DFT results

Ag2CrS2F (space group No. 164) by r2SCAN -> cell volume V (Z = 1) 98.46 Å³
Ag2ZnSiS4 (space group No. 121) by PBE -> cell volume V 340.4 Å³, number of formula units Z 2
CoFePt2 (space group No. 119) by TM (remark: not the ground state) -> cell volume V (Z = 2) 106.5 Å³
ZrI3 (space group No. 59) by LAK -> cell volume V 665.0 Å³, number of atoms in the cell 16
LiSrBi (space group No. 129) by PBEsol -> cell volume V (Z = 2) 170.9 Å³
RuAl7 (space group No. 123) by r2SCAN -> cell volume V 120.2 Å³, number of formula units Z 1
BaHgO2 (space group No. 166) by r2SCAN+rVV10 -> cell volume V (hexagonal axes, Z = 3) 280.6 Å³
Mg2ZrSnO6 (space group No. 225) by PBEsol -> cell volume V (40 atoms) 523.2 Å³
Cd2PbZnSe4 (space group No. 121) by WC -> cell volume V 467.8 Å³, number of formula units Z 2
CsGaS2-mC16 (space group C2/c) by PBE -> cell volume V (16 atoms) 530.2 Å³
Fe3Al2Si3O12 garnet by LAK -> cell volume V 1554 Å³, number of atoms in the cell 160
Ag2SiO3 (space group No. 19) by r2SCAN -> cell volume V (Z = 4) 322.3 Å³
Ba2SrTi3O9 (space group No. 8) by r2SCAN -> cell volume V 378.9 Å³, number of formula units Z 2
Ga2NAs (space group Cm) by vdW-DF-cx -> cell volume V (Z = 6) 409.8 Å³, volume per atom 17.07 Å³
Ti2WPd (space group Immm) by SevenNet-l3i5 (machine-learned potential) -> cell volume V (8 atoms) 125.5 Å³
TlInSe2 (space group No. 140) by HSE06+D3 -> cell volume V 425.0 Å³, number of atoms in the cell 16, volume per atom 26.56 Å³